First-principles data

In2RuZr6 (P-62m); r²SCAN; Bader volume averaged over Zr sites 18.8 Å³; Bader volume averaged over Ru sites 26.4 Å³; Bader volume averaged over In sites 29.4 Å³
BaF6Tc (R-3); r²SCAN+SOC; spin-only saturation magnetization μ₀M_s 0.30 T
Be3EuO4 (P-62c); r²SCAN+U; Curie temperature 3.1 K; MFA critical temperature Tc 4.0 K; paramagnetic Curie–Weiss temperature 4.0 K; spin wave (SW) bandwidth WSW 0.41 meV; spin stiffness D 1.1 meV Å²; micromagnetic exchange stiffness 0.04 pJ/m
amorphous In77Zn23 oxide; r²SCAN with HSE06's shift (remark: a learned potential made the glass); index of refraction at 633 nm 2.155
Ca2Pd4Sb3 (Cmce); r²SCAN; hyperbolic spectral bandwidth Δ(ħω) 0.00 eV; avg. Im ε_inter for λ from 800 to 2500 nm 39
AgIn4Sn4 (I-42m); r²SCAN (remark: metallic, and in good metals electrons carry most of the heat); B/G 5.79; longitudinal acoustic velocity 2.97 km/s; vt 1.11 km/s; Debye sound velocity vD 1.26 km/s; Debye temperature TD 125 K; lower limit of lattice thermal conductivity 0.32 W m-1 K-1
GaIn2P3Y6 (C2/m); r²SCAN; softest optical mode frequency at q = 0 (negative if unstable) 50.05 cm^-1
HfNi4Zn (F-43m); PET-OMat-S (machine-learned potential); enthalpy of formation -0.43 eV atom⁻¹
ordered CdSe0.25S0.75 (R3m); HSE06+SOC; undoped electrical conductivity over relaxation time at 900 K 0.00019 ×10¹⁸ per Ω m s
Co3Li2NbO8 (R-3m); r²SCAN+rVV10; magnetic moment 0.00 Bohr magnetons per atom
KRbAuBr3I (Pm); SOGGA11; average volume per atom 51.2 Å³ per atom
titanite-type CaGe2O5 (C2/c), S at the O position (S_{O}) (site 1 of 3), 1-in-20 replacement; HSE; unit-cell edge length a 6.594 Å; cell parameter along the b axis 8.894 Å; c 7.181 Å; average distance from the dopant site to its 2 nearest neighbors 2.221 Å; ΔV/V (per-atom volumes) 4.522 %
NbRu2Zn (Fm-3m); r²SCAN; ωp 4.94 eV; root mean square (RMS) electron velocity on the Fermi surface 4.02 ×10⁵ m/s; product of resistivity and mean free path 8.83 ×10⁻¹⁶ Ω m²
O6SrW2 (C2/m); r²SCAN+U; μ_W 0.45 μB
Al2BeN4Si (I-42m); diffusion Monte Carlo on cohesion (with LDA's fixed nodes, against r²SCAN); ΔE_coh (DMC − DFT) -0.01 eV atom⁻¹
B2Ir7Y3 (R-3m); r²SCAN; average volume per atom 15.7 Å³ per atom